r²SCAN run on HfGa7 (Fm-3m, no. 225) finished: E_above_hull = 133 meV per atom, cohesive energy per atom = 3.35 eV/atom, total density of states (TDOS) at EF = 0.38 per eV per atom, Sommerfeld parameter γ from the bare DOS at EF = 7.12 mJ/(mol K²), ρ = 7.96 g cm⁻³, energy of formation including the spin-orbit interaction = -0.072 eV/atom
r²SCAN run on Y2InGe (P21/m) finished: E_above_hull = 49 meV per atom, cohesive energy per atom = 4.44 eV/atom, total density of states (TDOS) at EF = 0.64 per eV per atom, Sommerfeld parameter γ from the bare DOS at EF = 6.00 mJ/(mol K²), ρ = 5.95 g cm⁻³
r²SCAN run on YbIrSi (Pnma, no. 62) finished: E_above_hull = 0.0 meV per atom, cohesive energy per atom = 5.62 eV/atom, total density of states (TDOS) at EF = 1.54 per eV per atom, Sommerfeld parameter γ from the bare DOS at EF = 10.89 mJ/(mol K²), ρ = 12.48 g cm⁻³, energy of formation including the spin-orbit interaction = -1.041 eV/atom
r²SCAN run on BaIrAl2 (Cmcm, no. 63) finished: E_above_hull = 0.0 meV per atom, cohesive energy per atom = 4.77 eV/atom, total density of states (TDOS) at EF = 0.40 per eV per atom, Sommerfeld parameter γ from the bare DOS at EF = 3.80 mJ/(mol K²), ρ = 6.63 g cm⁻³, energy of formation including the spin-orbit interaction = -0.678 eV/atom
r²SCAN run on CrPd6Al (Cmmm, no. 65) finished: E_above_hull = 28 meV per atom, cohesive energy per atom = 4.34 eV/atom, total density of states (TDOS) at EF = 0.70 per eV per atom, Sommerfeld parameter γ from the bare DOS at EF = 13.28 mJ/(mol K²), ρ = 10.16 g cm⁻³
r²SCAN run on SrLa2Cu6 (P6/mmm, no. 191) finished: E_above_hull = 28 meV per atom, cohesive energy per atom = 3.80 eV/atom, total density of states (TDOS) at EF = 0.61 per eV per atom, Sommerfeld parameter γ from the bare DOS at EF = 12.87 mJ/(mol K²), ρ = 6.54 g cm⁻³
r²SCAN run on Ca2Ni3Sn (R-3m) finished: E_above_hull = 136 meV per atom, cohesive energy per atom = 3.81 eV/atom, total density of states (TDOS) at EF = 0.57 per eV per atom, Sommerfeld parameter γ from the bare DOS at EF = 8.10 mJ/(mol K²), ρ = 5.90 g cm⁻³, energy of formation including the spin-orbit interaction = -0.247 eV/atom
r²SCAN run on Pt5Ag3 (Amm2, no. 38) finished: E_above_hull = 26 meV per atom, cohesive energy per atom = 4.66 eV/atom, total density of states (TDOS) at EF = 0.84 per eV per atom, Sommerfeld parameter γ from the bare DOS at EF = 15.92 mJ/(mol K²), ρ = 16.99 g cm⁻³, energy of formation including the spin-orbit interaction = -0.024 eV/atom
r²SCAN run on CuAg2 (I4/mmm) finished: E_above_hull = 40 meV per atom, cohesive energy per atom = 3.17 eV/atom, total density of states (TDOS) at EF = 0.27 per eV per atom, Sommerfeld parameter γ from the bare DOS at EF = 1.92 mJ/(mol K²), ρ = 10.07 g cm⁻³
r²SCAN run on Pt3Ag (R-3m, no. 166) finished: E_above_hull = 28 meV per atom, cohesive energy per atom = 4.99 eV/atom, total density of states (TDOS) at EF = 1.01 per eV per atom, Sommerfeld parameter γ from the bare DOS at EF = 9.48 mJ/(mol K²), ρ = 18.39 g cm⁻³, energy of formation including the spin-orbit interaction = -0.010 eV/atom
r²SCAN run on Ba2Cu6P5 (I4/mmm, no. 139) finished: E_above_hull = 30 meV per atom, cohesive energy per atom = 3.94 eV/atom, total density of states (TDOS) at EF = 0.45 per eV per atom, Sommerfeld parameter γ from the bare DOS at EF = 13.8 mJ/(mol K²), ρ = 5.76 g cm⁻³
r²SCAN run on Ni8GaGe2 (C2/m, no. 12) finished: E_above_hull = 72 meV per atom, cohesive energy per atom = 4.54 eV/atom, total density of states (TDOS) at EF = 0.72 per eV per atom, Sommerfeld parameter γ from the bare DOS at EF = 18.7 mJ/(mol K²), ρ = 9.14 g cm⁻³